Calculated properties

- TlInO3 (space group R-3): r²SCAN distance to the next valence band 0.00 eV
- ThP2O7 (space group Pa-3): r²SCAN distance to the next valence band 0.00 eV